{"compound": "HgScTc₂O₈", "space_group": "P3̄m1", "method": "r²SCAN+rVV10", "energy above hull [meV/atom]": 117, "cohesive energy [eV/atom]": 5.20, "states at Fermi level [per eV per atom]": 0.40, "unenhanced Sommerfeld coefficient [mJ/(mol K²)]": 11.3, "density [g/cm³]": 4.28, "formation energy with spin-orbit coupling [eV/atom]": -1.773}
{"compound": "LaMg₉Pd₂", "space_group": "I4₁/amd", "method": "DFT (r2SCAN)", "energy above hull [meV/atom]": 27, "cohesive energy [eV/atom]": 2.60, "states at Fermi level [per eV per atom]": 0.62, "unenhanced Sommerfeld coefficient [mJ/(mol K²)]": 17.4, "density [g/cm³]": 3.65}
{"compound": "amorphous In91Mg9 oxide", "method": "r²SCAN+rVV10", "remark": "a learned potential made the glass", "vibrational entropy at 300 K [k_B per atom]": 2.66, "zero-point energy [meV/atom]": 60.3}
{"compound": "Ca₂CoRhN₂", "space_group": "Pmmm", "method": "DFT (r2SCAN)", "energy above hull [meV/atom]": 1, "cohesive energy [eV/atom]": 4.70, "states at Fermi level [per eV per atom]": 0.32, "unenhanced Sommerfeld coefficient [mJ/(mol K²)]": 4.50, "density [g/cm³]": 4.81}
{"compound": "FeCo₈", "space_group": "I4/mmm", "system": "under uniaxial strain of -1.6% in the [100] direction", "method": "PBEsol+DMFT", "electronic heat capacity coefficient γ [mJ/(mol K²)]": 100.08}
{"compound": "Ni₃In₇ in which Cu and Ga respectively replace 1 of 6 Ni and 3 of 14 In atoms", "method": "DFT (r2SCAN)", "volume change on forming from the elements [%]": -10.0, "heat of formation [eV/atom]": -0.171, "energy above competing phases [eV/atom]": 0.030}
{"compound": "Mn₂OF₃", "space_group": "Amm2", "method": "r²SCAN+U", "energy above hull [meV/atom]": 50, "states at Fermi level [per eV per atom]": 0.10, "unenhanced Sommerfeld coefficient [mJ/(mol K²)]": 1.50, "density [g/cm³]": 4.21}
{"compound": "Lu3MgZrN5", "space_group": "Cm", "system": "element: Mg", "method": "r²SCAN, harmonic, at constant volume", "harmonic heat capacity at 298 K by r2SCAN [J/(mol K)]": 200}
{"compound": "PdIn with Co on 1 of 10 Pd sites and Zn on 5 of 10 In sites", "method": "DFT (r2SCAN)", "remark": "it fails the test of stability", "volume change on forming from the elements [%]": -10.8, "heat of formation [eV/atom]": -0.493, "energy above competing phases [eV/atom]": 0.063}
{"compound": "La₃BiS₆", "space_group": "R3̄", "method": "r²SCAN+rVV10", "vibrational entropy (50 K) [J/(mol K)]": 48, "vibrational entropy (100 K) [J/(mol K)]": 130, "vibrational entropy (200 K) [J/(mol K)]": 264, "vibrational entropy (298 K) [J/(mol K)]": 355, "vibrational entropy (600 K) [J/(mol K)]": 523, "vibrational entropy (1000 K) [J/(mol K)]": 650}
{"compound": "FeSi", "space_group": "Pm-3m", "method": "DFT (r2SCAN)", "electron phonon coupling lambda": 0.06, "three lowest branches share of lambda [%]": 85, "superconducting temperature [K]": 0.00, "superconducting temperature anisotropic [K]": 0.00, "Sommerfeld coefficient with phonon enhancement [mJ/(K² mol of formula units)]": 0.27, "states of both spins at Fermi level [per eV per atom]": 0.05, "experimental value": "FeSi (cubic, P213): Sommerfeld coefficient = 5.1 mJ/(mol K²) (linear term below 0.1 K, from defect-induced carriers)"}
{"compound": "CaFePdAs₂", "space_group": "I4̄m2", "method": "DFT (r2SCAN)", "energy above hull [meV/atom]": 54, "cohesive energy [eV/atom]": 3.97, "states at Fermi level [per eV per atom]": 0.34, "unenhanced Sommerfeld coefficient [mJ/(mol K²)]": 3.95, "density [g/cm³]": 6.31}
{"compound": "CuSc₃O₅", "space_group": "C2/c", "system": "element: Cu", "method": "harmonic phonons in HSE06 (as a correction to r²SCAN's)", "ratio of the lowest phonon gap's upper edge to its lower (1 if there is no gap) by HSE06": 1, "zero-point energy by HSE06 [meV per atom]": 65.5, "vibrational entropy at 298 K by HSE06 [J/(mol K)]": 163.8, "harmonic heat capacity at 298 K by HSE06 [J/(mol K)]": 173.7, "mean frequency of Cu's vibrations by HSE06 [cm⁻¹]": 147, "mean force constant of Cu by HSE06 [N/m]": 115}
{"compound": "MoCo₃Si₅", "space_group": "P3m1", "method": "PBEsol+DMFT", "electronic heat capacity coefficient γ [mJ/(mol K²)]": 4.302}
{"compound": "NbPtAl₂", "space_group": "P4/mmm", "method": "PBEsol+DMFT", "electronic heat capacity coefficient γ [mJ/(mol K²)]": 5.048}
{"compound": "Hf4CuGa", "space_group": "P4/mcc", "method": "DFT (r2SCAN)", "energy above hull [meV/atom]": 45, "cohesive energy [eV/atom]": 5.63, "states at Fermi level [per eV per atom]": 1.06, "unenhanced Sommerfeld coefficient [mJ/(mol K²)]": 14.94, "density [g/cm³]": 12.3, "formation energy with spin-orbit coupling [eV/atom]": -0.268}
{"compound": "ZrCoRhAl", "space_group": "F4̄3m", "method": "DFT (r2SCAN)", "energy above hull [meV/atom]": 0.0, "cohesive energy [eV/atom]": 5.64, "states at Fermi level [per eV per atom]": 0.31, "unenhanced Sommerfeld coefficient [mJ/(mol K²)]": 2.92, "density [g/cm³]": 7.78}
{"compound": "PtAu₁₄Sn", "space_group": "Amm2", "method": "DFT (r2SCAN)", "energy above hull [meV/atom]": 68, "cohesive energy [eV/atom]": 3.56, "states at Fermi level [per eV per atom]": 0.35, "unenhanced Sommerfeld coefficient [mJ/(mol K²)]": 13.0, "density [g/cm³]": 18.06, "formation energy with spin-orbit coupling [eV/atom]": -0.004}
{"compound": "Y₂InTe₄", "space_group": "Fd3̄m", "method": "r²SCAN+rVV10", "energy above hull [meV/atom]": 81, "cohesive energy [eV/atom]": 4.30, "states at Fermi level [per eV per atom]": 0.36, "unenhanced Sommerfeld coefficient [mJ/(mol K²)]": 5.88, "density [g/cm³]": 5.28, "formation energy with spin-orbit coupling [eV/atom]": -1.239}
{"compound": "GdCo₂In", "space_group": "Pmma", "method": "DFT (r2SCAN)", "energy above hull [meV/atom]": 38, "cohesive energy [eV/atom]": 4.24, "states at Fermi level [per eV per atom]": 0.60, "unenhanced Sommerfeld coefficient [mJ/(mol K²)]": 5.64, "density [g/cm³]": 8.79}
{"compound": "Pd₁₅Ga₄Bi", "space_group": "P4/mmm", "method": "DFT (r2SCAN)", "energy above hull [meV/atom]": 48, "cohesive energy [eV/atom]": 4.17, "states at Fermi level [per eV per atom]": 0.66, "unenhanced Sommerfeld coefficient [mJ/(mol K²)]": 31.2, "density [g/cm³]": 11.41, "formation energy with spin-orbit coupling [eV/atom]": -0.397}
{"compound": "Li₃CuFe₃O₈", "space_group": "R3̄m", "method": "r²SCAN+U", "energy above hull [meV/atom]": 84, "states at Fermi level [per eV per atom]": 0.19, "unenhanced Sommerfeld coefficient [mJ/(mol K²)]": 6.6, "density [g/cm³]": 4.38}
{"compound": "La₂Ni₄AuSi₃", "space_group": "P4̄m2", "method": "DFT (r2SCAN)", "energy above hull [meV/atom]": 114, "cohesive energy [eV/atom]": 5.04, "states at Fermi level [per eV per atom]": 0.69, "unenhanced Sommerfeld coefficient [mJ/(mol K²)]": 16.4, "density [g/cm³]": 7.88, "formation energy with spin-orbit coupling [eV/atom]": -0.657}
{"compound": "non-crystalline Al₀.₅₅B₀.₂₆Si₀.₁₉O₁.₄₇₈N₀.₀₇₈", "method": "r²SCAN+rVV10", "remark": "a learned potential made the glass", "vibrational entropy at 300 K [k_B per atom]": 1.56, "zero-point energy [meV/atom]": 104}